{"compound": "Cs6Cu2Si2Te7Se", "space_group": "Cm", "method": "Slack's formula on r2SCAN's elastic constants", "lattice thermal conductivity at 300 K by Slack's formula [W/(m K)]": 0.3}